Computed values

Calculations on a tin-on-copper antisite defect in černýite (CCdTS) (in the growth limit that most favours this defect) with r2SCAN with HSE06 band edges (remark: further charges may be stable) yield a formation energy at the VBM for charge state +3 of 0.72 eV, a formation energy at the VBM for charge state +2 of 0.76 eV, a formation energy at the VBM for charge state +1 of 0.99 eV and a formation energy at the VBM for charge state 0 of 2.04 eV.
Calculations on magnesium-site aluminum in MgCdTe2 (space group Pmn2_1, orthorhombic) (in the growth limit that most favours this defect) with r2SCAN+rVV10 with HSE06 band edges yield a formation energy at the VBM for charge state +1 of -1.07 eV and a formation energy at the VBM for charge state -1 of 3.52 eV.
With r2SCAN+rVV10 with HSE06 band edges, we obtain for Mg vacancy in MgCd2Se2S (space group Cmc21) (in the growth that favours it most) a formation energy at the VBM for charge state -2 of 4.31 eV.
Calculations on a vacancy on the aluminum sublattice in La4Al2O9 (space group P2_1/c, monoclinic) (lattice site 4e (0.15, 0.19, 0.62), growth environment where the defect forms most readily) with r2SCAN with HSE06 band edges yield a formation energy at the VBM for charge state +3 of -0.04 eV, a formation energy at the VBM for charge state +2 of 0.95 eV, a formation energy at the VBM for charge state +1 of 2.34 eV, a formation energy at the VBM for charge state 0 of 4.01 eV, a formation energy at the VBM for charge state -1 of 6.01 eV and a formation energy at the VBM for charge state -2 of 8.56 eV.
With r2SCAN with HSE06 band edges, we obtain for a magnesium-on-barium antisite defect in double perovskite barium magnesium tungstate (in the growth limit that most favours this defect) a formation energy at the VBM for charge state +2 of 1.19 eV, a formation energy at the VBM for charge state +1 of 1.30 eV, a formation energy at the VBM for charge state 0 of 1.96 eV and a formation energy at the VBM for charge state -1 of 6.49 eV.
Calculations on gallium-site iron in strontium lanthanum gallate (space group I4mm, tetragonal) (in the growth limit that most favours this defect) with r2SCAN with HSE06 band edges (remark: further charges may be stable) yield a formation energy at the VBM for charge state +2 of -3.27 eV, a formation energy at the VBM for charge state +1 of -1.69 eV, a formation energy at the VBM for charge state 0 of 0.28 eV, a formation energy at the VBM for charge state -1 of 4.16 eV and a formation energy at the VBM for charge state -2 of 9.58 eV.
Calculations on a vacancy on the arsenic sublattice in InAsSe3 (space group Cmc2_1, orthorhombic) (in the growth limit that most favours this defect) with r2SCAN+rVV10 with HSE06 band edges (remark: further charges may be stable) yield a formation energy at the VBM for charge state +1 of 0.80 eV, a formation energy at the VBM for charge state 0 of 1.80 eV, a formation energy at the VBM for charge state -1 of 2.03 eV and a formation energy at the VBM for charge state -3 of 2.66 eV.
Calculations on a sulfur-on-cadmium antisite defect in zinc-blende cadmium(II) sulfide (space group F-43m, cubic) (in the growth limit that most favours this defect) with r2SCAN with HSE06 band edges (remark: further charges may be stable) yield a formation energy at the VBM for charge state +2 of 1.10 eV, a formation energy at the VBM for charge state +1 of 1.34 eV and a formation energy at the VBM for charge state 0 of 2.17 eV.